crystal, space group, case, method, remark, result
VRhNiZn(1 1 0), P4mm, 7.7 Å film, PBEsol+DMFT, -, Sommerfeld coefficient γ 10.568 mJ/(mol K²)
Al0.38Y0.32Si0.3OxNy glass (N/(N+O) = 0.13), -, -, r2SCAN+rVV10, a learned potential made the glass, S_vib at room temperature 1.90 k_B per atom; zero-point energy per atom 86.6 meV/atom
PdCu6Ge2, Immm, -, r²SCAN, -, energy above the convex hull 109 meV/atom; cohesion energy 3.90 eV per atom; DOS at the Fermi level 0.23 per eV per atom; γ_band 4.95 mJ/(mol K²); ρ 8.83 g/cm^3
Heusler TiCo2Al, Fm-3m, +2.4% biaxial strain in the (001) plane, PBEsol+DMFT, -, Sommerfeld coefficient γ 17.324 mJ/(mol K²)
La5Ga2Al, I4/mcm, -, r²SCAN, -, energy above the convex hull 25 meV/atom; cohesion energy 4.08 eV per atom; DOS at the Fermi level 1.00 per eV per atom; γ_band 18.96 mJ/(mol K²); ρ 5.86 g/cm^3
PdAu2Sn4, R-3m, -, r²SCAN, -, energy above the convex hull 45 meV/atom; cohesion energy 3.61 eV per atom; DOS at the Fermi level 0.43 per eV per atom; γ_band 7.14 mJ/(mol K²); ρ 10.06 g/cm^3; formation energy per atom including spin-orbit coupling -0.191 eV per atom
MnSc2ZrS6, R3, -, r²SCAN, -, constant-volume heat capacity at 50 K 50 J/(mol K); constant-volume heat capacity at 100 K 130 J/(mol K); constant-volume heat capacity at 200 K 204 J/(mol K); constant-volume heat capacity at 298 K 227 J/(mol K); constant-volume heat capacity at 600 K 244 J/(mol K); constant-volume heat capacity at 1000 K 247 J/(mol K)
La2Y6Sc, P-6m2, -, r²SCAN, -, energy above the convex hull 86 meV/atom; cohesion energy 3.98 eV per atom; DOS at the Fermi level 0.84 per eV per atom; γ_band 17.82 mJ/(mol K²); ρ 4.67 g/cm^3